Calculations on YCu2Ga2 (P4/nmm, #129) with SevenNet-0 (machine-learned potential) yield a volume of the unit cell of 172.0 Å³ and a number of formula units Z of 2.

With r2SCAN+rVV10, we obtain for Na2CuInBr6 (R3, #146) a volume of the unit cell (hexagonal axes, Z = 3) of 837.6 Å³.

With DFT (r2SCAN), we obtain for CsGaOCl2 (Pbcm, #57) a volume of the unit cell (Z = 4) of 532.6 Å³ and a volume per atom of 26.63 Å³.

With DFT (r2SCAN), we obtain for InAl3N3Sb (Pm, #6) a volume of the unit cell of 133.6 Å³ and a number of atoms in the cell of 8.

Calculations on Co4GeSi3 (R3) with GFN1-xTB (tight binding) yield a volume of the unit cell (hexagonal axes, 24 atoms) of 278.5 Å³.

Calculations on Ga4TeSe2S (Cm, #8) with SevenNet-0+D3(BJ) (machine-learned potential) yield a volume of the unit cell of 403.9 Å³, a number of formula units Z of 2 and a volume per atom of 25.25 Å³.

Calculations on CaMnReO8 (Cm, #8) with PET-OMAD-S+D3(BJ) (machine-learned potential) yield a volume of the unit cell (22 atoms) of 321.5 Å³ and a volume per atom of 14.61 Å³.

Calculations on Al2PAs (C2/m, #12) with DFT (PBEsol) yield a volume of the unit cell of 356.4 Å³ and a number of atoms in the cell of 16.